Simulation summary

## PaVO5 in Pnma, No. 62
HSE06 with spin-orbit coupling results
difference between the direct and fundamental band gaps (HSE06+SOC): 0.00 eV
spin–orbit lowering of the HSE06 gap E_g: 0.15 eV